Calculated properties

crystal	symmetry	theory	height of the branch point above the valence-band top [eV]
tetragonal B₂AsP	I-42d	an estimate of the branch point (r²SCAN+rVV10)	0.03
orthorhombic CdGaON	Pca2₁	an estimate of the branch point (r²SCAN)	1.83